Calculated properties

compound; symmetry; method; result
Be₂Hf; No. 65; PET-OMAD-S (machine-learned potential); unit cell volume (Z = 2) 77.21 Å³
Cs₂TlFeF₆; No. 225; r2SCAN+rVV10; "unit cell volume (40 atoms) 764.0 Å³; volume per atom 19.10 Å³"
AgInTe₂; No. 123; r²SCAN; "unit cell volume (4 atoms) 109.1 Å³; volume per atom 27.28 Å³"
C₁₀H₆Br₂AgI₄N₂; No. 2; rVV10; "unit cell volume 451.1 Å³; number of atoms in the cell 25"
SnSiO4; P321; MACE-MPA-0 (machine-learned potential); "volume of the conventional unit cell 238.6 Å³; number of formula units Z 2"
Mn₂As; No. 6; r²SCAN; volume of the conventional unit cell (9 atoms) 137.9 Å³
LaNiRuSi2; I-4m2; r²SCAN; "cell volume 170.6 Å³; number of atoms in the cell 10; volume per atom 17.06 Å³"
CsLiSO₄; No. 62; GGA-PBE; conventional cell volume (28 atoms) 479.9 Å³